Simulation summary

Calculations on Ni9GaAs2 in No. 123 with r2SCAN yield a gallium electric field gradient (V_zz) of 0.06 ×10²¹ V/m², a η_Q(Ga) of 0.00, an unsigned quadrupole coupling constant (QCC) of Ga of 0.259 MHz, a max. NQR freq. (Ga) of 0.129 MHz, an arsenic electric field gradient (V_zz) of 0.67 ×10²¹ V/m² and a η_Q(As) of 0.00.

Calculations on Sr3Zn2Ga2 in No. 12 with r2SCAN yield a zinc electric field gradient (V_zz) of -6.30 ×10²¹ V/m², a η_Q(Zn) of 0.87, an unsigned quadrupole coupling constant (QCC) of Zn of 18.6 MHz, a max. NQR freq. (Zn) of 5.03 MHz, a gallium electric field gradient (V_zz) of 3.47 ×10²¹ V/m² and a η_Q(Ga) of 0.14.

Calculations on CsCdInBr4 in No. 11 with r2SCAN+rVV10 yield an indium electric field gradient (V_zz) of -5.19 ×10²¹ V/m², a η_Q(In) of 0.34, an unsigned quadrupole coupling constant (QCC) of In of 96.8 MHz and a max. NQR freq. (In) of 16.0 MHz.

Calculations on La2RhIn8 in No. 123 with r2SCAN yield a lanthanum electric field gradient (V_zz) of 0.24 ×10²¹ V/m², a η_Q(La) of 0.00, an unsigned quadrupole coupling constant (QCC) of La of 1.19 MHz and a max. NQR freq. (La) of 0.255 MHz.

Calculations on C18H16BNO4 in No. 9 with r2SCAN+rVV10 yield a boron electric field gradient (V_zz) of -0.59 ×10²¹ V/m², a η_Q(B) of 0.35, an unsigned quadrupole coupling constant (QCC) of B of 0.577 MHz, a max. NQR freq. (B) of 0.294 MHz, a nitrogen electric field gradient (V_zz) of 2.14 ×10²¹ V/m² and a η_Q(N) of 0.49.

With r2SCAN+rVV10, we obtain for Na5BaCl7 in Cmcm a barium electric field gradient (V_zz) of 4.45 ×10²¹ V/m², a η_Q(Ba) of 0.36, an unsigned quadrupole coupling constant (QCC) of Ba of 25.4 MHz and a max. NQR freq. (Ba) of 13.0 MHz.

Calculations on MnSbO4 in No. 60 with r2SCAN+U yield a manganese electric field gradient (V_zz) of 3.85 ×10²¹ V/m², a η_Q(Mn) of 0.56, an unsigned quadrupole coupling constant (QCC) of Mn of 30.7 MHz, a max. NQR freq. (Mn) of 8.74 MHz, an antimony electric field gradient (V_zz) of -9.49 ×10²¹ V/m² and a η_Q(Sb) of 0.10.

Calculations on Co2CrGa in P4/mmm with r2SCAN yield a cobalt electric field gradient (V_zz) of -2.47 ×10²¹ V/m², a η_Q(Co) of 0.00, an unsigned quadrupole coupling constant (QCC) of Co of 25.1 MHz, a max. NQR freq. (Co) of 5.39 MHz, a chromium electric field gradient (V_zz) of 0.08 ×10²¹ V/m² and a η_Q(Cr) of 0.00.

Calculations on AgPbPuCl6 in No. 102 with r2SCAN+U yield a silver electric field gradient (V_zz) of -0.83 ×10²¹ V/m², a η_Q(Ag) of 0.25, a lead electric field gradient (V_zz) of 5.56 ×10²¹ V/m² and a η_Q(Pb) of 0.54.

Calculations on HfZr12In3 in P4/mmm with r2SCAN yield a hafnium electric field gradient (V_zz) of -10.3 ×10²¹ V/m², a η_Q(Hf) of 0.00, an unsigned quadrupole coupling constant (QCC) of Hf of 842 MHz and a max. NQR freq. (Hf) of 181 MHz.

With r2SCAN+U, we obtain for CoAsO2Cl in P21/m a cobalt electric field gradient (V_zz) of 6.78 ×10²¹ V/m², a η_Q(Co) of 0.35, an unsigned quadrupole coupling constant (QCC) of Co of 68.9 MHz, a max. NQR freq. (Co) of 14.6 MHz, an arsenic electric field gradient (V_zz) of -24.4 ×10²¹ V/m² and a η_Q(As) of 0.45.

With r2SCAN, we obtain for NbRuAs in No. 189 a niobium electric field gradient (V_zz) of -5.97 ×10²¹ V/m², a η_Q(Nb) of 0.28, an unsigned quadrupole coupling constant (QCC) of Nb of 46.2 MHz, a max. NQR freq. (Nb) of 7.65 MHz, a ruthenium electric field gradient (V_zz) of 3.86 ×10²¹ V/m² and a η_Q(Ru) of 0.10.

Calculations on CuNiAuO4 in Imma with r2SCAN+U yield a copper electric field gradient (V_zz) of 2.92 ×10²¹ V/m², an unsigned quadrupole coupling constant (QCC) of Cu of 15.6 MHz, a max. NQR freq. (Cu) of 7.78 MHz, a nickel electric field gradient (V_zz) of 5.74 ×10²¹ V/m² and a η_Q(Ni) of 0.11.

With r2SCAN+U, we obtain for Cs2Cu3TiF12 in P21/c a cesium electric field gradient (V_zz) of -2.51 ×10²¹ V/m², a η_Q(Cs) of 0.47, an unsigned quadrupole coupling constant (QCC) of Cs of 0.208 MHz, a max. NQR freq. (Cs) of 0.044 MHz, a titanium electric field gradient (V_zz) of 0.80 ×10²¹ V/m² and a η_Q(Ti) of 0.30.

With r2SCAN, we obtain for CaPd2P2 in No. 123 a calcium electric field gradient (V_zz) of -1.07 ×10²¹ V/m², a η_Q(Ca) of 0.00, an unsigned quadrupole coupling constant (QCC) of Ca of 1.06 MHz, a max. NQR freq. (Ca) of 0.226 MHz, a phosphorus electric field gradient (V_zz) of 6.19 ×10²¹ V/m² and a η_Q(P) of 0.00.

Calculations on Dy3Cu3Sb4 in No. 220 with r2SCAN yield a copper electric field gradient (V_zz) of 0.40 ×10²¹ V/m², a η_Q(Cu) of 0.00, an unsigned quadrupole coupling constant (QCC) of Cu of 2.11 MHz, a max. NQR freq. (Cu) of 1.05 MHz, an antimony electric field gradient (V_zz) of -16.7 ×10²¹ V/m² and a η_Q(Sb) of 0.00.

Calculations on NaEuP2O7 in No. 14 with r2SCAN yield a sodium electric field gradient (V_zz) of 0.93 ×10²¹ V/m², a η_Q(Na) of 0.63, an unsigned quadrupole coupling constant (QCC) of Na of 2.33 MHz and a max. NQR freq. (Na) of 1.24 MHz.

With r2SCAN, we obtain for TaWPd6 in No. 25 a tantalum electric field gradient (V_zz) of 12.4 ×10²¹ V/m², a η_Q(Ta) of 0.15, an unsigned quadrupole coupling constant (QCC) of Ta of 948 MHz, a max. NQR freq. (Ta) of 203 MHz, a tungsten electric field gradient (V_zz) of 8.97 ×10²¹ V/m² and a η_Q(W) of 0.53.

With r2SCAN+U, we obtain for CuHF3 in No. 14 a copper electric field gradient (V_zz) of -23.0 ×10²¹ V/m², a η_Q(Cu) of 0.07, an unsigned quadrupole coupling constant (QCC) of Cu of 122 MHz, a max. NQR freq. (Cu) of 61.2 MHz, a hydrogen electric field gradient (V_zz) of 1.41 ×10²¹ V/m² and a η_Q(H) of 0.12.

With r2SCAN+rVV10, we obtain for HgBiAs in No. 156 a bismuth electric field gradient (V_zz) of -6.63 ×10²¹ V/m², a η_Q(Bi) of 0.00, an unsigned quadrupole coupling constant (QCC) of Bi of 67.6 MHz, a max. NQR freq. (Bi) of 11.3 MHz and a η_Q(As) of 0.00.

Calculations on LaPt2Al in No. 62 with r2SCAN yield a lanthanum electric field gradient (V_zz) of -3.18 ×10²¹ V/m², a η_Q(La) of 0.39, an unsigned quadrupole coupling constant (QCC) of La of 15.8 MHz, a max. NQR freq. (La) of 3.34 MHz, an aluminum electric field gradient (V_zz) of 1.46 ×10²¹ V/m² and a η_Q(Al) of 0.63.

With r2SCAN, we obtain for Pt14CuGe in No. 65 a copper electric field gradient (V_zz) of 3.16 ×10²¹ V/m², a η_Q(Cu) of 0.01, an unsigned quadrupole coupling constant (QCC) of Cu of 16.8 MHz, a max. NQR freq. (Cu) of 8.39 MHz, a germanium electric field gradient (V_zz) of 5.32 ×10²¹ V/m² and a η_Q(Ge) of 0.80.

Calculations on Pd4Au3Al2 in No. 12 with r2SCAN yield an aluminum electric field gradient (V_zz) of 2.34 ×10²¹ V/m², a η_Q(Al) of 0.24, an unsigned quadrupole coupling constant (QCC) of Al of 8.30 MHz and a max. NQR freq. (Al) of 2.46 MHz.

Calculations on BaFeNiAs2 in No. 119 with r2SCAN yield a nickel electric field gradient (V_zz) of -0.85 ×10²¹ V/m², a η_Q(Ni) of 0.09, an unsigned quadrupole coupling constant (QCC) of Ni of 3.31 MHz, a max. NQR freq. (Ni) of 1.66 MHz, an arsenic electric field gradient (V_zz) of -3.20 ×10²¹ V/m² and a η_Q(As) of 0.20.

With r2SCAN, we obtain for YPtCuSi2 in No. 119 a copper electric field gradient (V_zz) of 0.40 ×10²¹ V/m², a η_Q(Cu) of 0.00, an unsigned quadrupole coupling constant (QCC) of Cu of 2.11 MHz, a max. NQR freq. (Cu) of 1.05 MHz and a silicon electric field gradient (V_zz) of -0.53 ×10²¹ V/m².

Calculations on VPd2Au6 in No. 12 with r2SCAN yield a vanadium electric field gradient (V_zz) of 1.62 ×10²¹ V/m², a η_Q(V) of 0.57, an unsigned quadrupole coupling constant (QCC) of V of 2.04 MHz, a max. NQR freq. (V) of 0.423 MHz, a palladium electric field gradient (V_zz) of -2.80 ×10²¹ V/m² and a η_Q(Pd) of 0.19.

Calculations on Ca2Pd4Sn3As in No. 115 with r2SCAN yield a calcium electric field gradient (V_zz) of -0.63 ×10²¹ V/m², a η_Q(Ca) of 0.88, an unsigned quadrupole coupling constant (QCC) of Ca of 0.625 MHz, a max. NQR freq. (Ca) of 0.123 MHz, an arsenic electric field gradient (V_zz) of -9.11 ×10²¹ V/m² and a η_Q(As) of 0.00.

With r2SCAN, we obtain for TaNb2As in No. 82 a tantalum electric field gradient (V_zz) of -22.8 ×10²¹ V/m², a η_Q(Ta) of 0.08, an unsigned quadrupole coupling constant (QCC) of Ta of 1745 MHz, a max. NQR freq. (Ta) of 374 MHz, an arsenic electric field gradient (V_zz) of 6.39 ×10²¹ V/m² and a η_Q(As) of 0.56.

Calculations on Sc2Zr5Al in Amm2 with r2SCAN yield an aluminum electric field gradient (V_zz) of -0.54 ×10²¹ V/m², a η_Q(Al) of 0.80, an unsigned quadrupole coupling constant (QCC) of Al of 1.90 MHz and a max. NQR freq. (Al) of 0.520 MHz.

Calculations on Sr2MnPt3Ga4 in No. 115 with r2SCAN yield a strontium electric field gradient (V_zz) of 3.09 ×10²¹ V/m², a η_Q(Sr) of 0.09, an unsigned quadrupole coupling constant (QCC) of Sr of 22.8 MHz, a max. NQR freq. (Sr) of 3.79 MHz, a manganese electric field gradient (V_zz) of 1.52 ×10²¹ V/m² and a η_Q(Mn) of 0.34.

With r2SCAN+rVV10, we obtain for Sr4YSe5 in I4/m a strontium electric field gradient (V_zz) of 1.90 ×10²¹ V/m², a η_Q(Sr) of 0.06, an unsigned quadrupole coupling constant (QCC) of Sr of 14.0 MHz, a max. NQR freq. (Sr) of 2.34 MHz, an yttrium electric field gradient (V_zz) of 4.76 ×10²¹ V/m² and a η_Q(Y) of 0.00.

Calculations on Ag6BrF7 in R3 with r2SCAN yield a bromine electric field gradient (V_zz) of -14.3 ×10²¹ V/m², a η_Q(Br) of 0.00, an unsigned quadrupole coupling constant (QCC) of Br of 107 MHz and a max. NQR freq. (Br) of 53.5 MHz.